DFT results

| compound | symmetry | case | theory | relative energy vs. C2 ordering [meV per atom] |
|---|---|---|---|---|
| triclinic HgZn2Cd2STe4 | P1 | P1 ordering, 67% unlike pairs | Stillinger-Weber (force field) | -0.004 |